Calculated properties

crystal  space group  system  functional  lowest static phonon frequency in the supercell at 300 K (SCPH, r2SCAN-corrected potential) [cm^-1]  static frequency of the softest cell-doubling mode at 300 K (SCPH, r2SCAN-corrected potential) [cm^-1]  static frequency of the lowest Γ-point optical phonon at 300 K from SCPH with an r2SCAN-corrected potential [cm^-1]  SCPH anharmonicity parameter σ at T = 300 K with quantum nuclear motion, using an interatomic potential corrected to the r2SCAN level  volume at 300 K from SCPH with an r2SCAN-corrected machine-learned potential [Å^3/atom]  vibrational free energy at 300 K from SCPH with an r2SCAN-corrected potential [meV atom⁻¹]
Sc5ZrN4  C2/m  temperature: 300  self-consistent phonons (a learned potential corrected by r2SCAN, on DFT's structure as the potential relaxed it when warm)  71  71  178  0.16  14.26  38.3